## BaCdF$_4$ (space group #123)
DFT (LDA) results
unit cell volume: 92.17 Å³
number of atoms in the cell: 6
volume per atom: 15.36 Å³

## La2Co3 (space group Cmce)
MACE-MPA-0 (machine-learned potential) results
conventional cell volume: 384.8 Å³
number of atoms in the cell: 20

## B$_3$AlN$_2$As$_2$ (space group #156)
GFN1-xTB (tight binding) results
unit cell volume: 88.63 Å³
number of atoms in the cell: 8

## Pb$_2$SeTe (space group #156)
PET-OMat-S (machine-learned potential) results
cell volume: 163.7 Å³
number of formula units Z: 1
volume per atom: 40.93 Å³

## PdIrNi2Ge2 (space group P-6m2)
PET-OMat-S (machine-learned potential) results
cell volume (Z = 1): 82.34 Å³

## Sn$_2$S$_3$Se (space group #156)
PBE+D3(BJ) results
cell volume: 139.7 Å³
number of formula units Z: 1

## Y$_7$Ni$_2$Se$_2$ (space group #44)
PET-OMat-S (machine-learned potential) results
unit cell volume: 540.5 Å³
number of formula units Z: 2

## SrLa$_3$Al$_6$Th$_4$Si$_6$O$_{10}$ (space group #160)
DFT-r2SCAN results
conventional cell volume (hexagonal axes): 1648 Å³
number of formula units Z: 3